Calculated properties

Zn3MoO6 (R3), +2% biaxial strain in the (0001) plane by AM05 → calculated VBM–CBM gap 1.90 eV
RbCaPO4 (P21/m) by HSE06 → calculated VBM–CBM gap 6.76 eV
SrAc2HfO6 (R3) by HSE06 → calculated VBM–CBM gap 5.25 eV
Cu2Ni3Sn2 (R-3m), on the lattice of Au2Ni3Sn2 by r2SCAN+rVV10 → calculated VBM–CBM gap 0.00 eV
KFeNp2S4 (Cmcm) by HSE06 → calculated VBM–CBM gap 0.85 eV
CsHBrI (Pm) by HSE06 → calculated VBM–CBM gap 4.88 eV
SrFePtP2 (I-4m2) by LAK → calculated VBM–CBM gap 0.00 eV
BaLa2CaS5 (I4/mcm) by HSE06 → calculated VBM–CBM gap 2.07 eV